r2SCAN+U+rVV10 predicts that V₃Br₇Cl (P3m1, No. 156) has a net magnetic moment of the monolayer of 7 μB per formula unit, a layer height h from lowest to highest nucleus of 2.94 Å, a strain ε of the layer when freed from the bulk of 0.0 %, a basal spacing of the crystal of 6.03 Å and a shortest distance between atoms in adjacent layers of 3.76 Å.